Calculated properties

At the r2SCAN+rVV10 level, orthorhombic AsTe₅ (Cmmm, No. 65) shows a σ_abs/V for a small spherical nanoparticle in water at λ = 400–700 nm of 7.3 μm²/μm³ and a σ_abs/V for a small spherical nanoparticle in water at λ = 700–1350 nm of 1.3 μm²/μm³. According to r2SCAN+rVV10 shifted to the HSE06 gap, monoclinic USe₂Cl₂ (C2/m, No. 12) has a long-wavelength refractive index of 2.31, a clamped-ion dielectric permittivity ε(∞) of 5.34, a refractive index at a wavelength of 589 nm of 2.68, a birefringence in the long-wavelength limit of 0.195, a Δn at 589 nm of 0.306 and a direct optical absorption onset E_onset at 1 μm⁻¹ of 2.09 eV. At the r2SCAN level, orthorhombic La₂CuGe₆ (Amm2, No. 38) shows an unscreened Drude plasma frequency ħω_p of 3.67 eV, a lowest principal unscreened plasma frequency of 2.23 eV, an energy of the lowest-lying plasmon of 14.71 eV, a Q_LSP (−ε′/ε″) at 633 nm of 0.26 and a solar absorptivity of the opaque material of 38 %. At the r2SCAN level, monoclinic Ni₄Cu₂Si₇ (C2/m, No. 12) shows a modulus of rigidity (G) of 75.3 GPa, an elastic modulus of 196 GPa, a Poisson ratio of 0.30, a ρ of 5.47 g cm⁻³, an inverse volume compressibility of 162 GPa and a universal anisotropy of 0.58.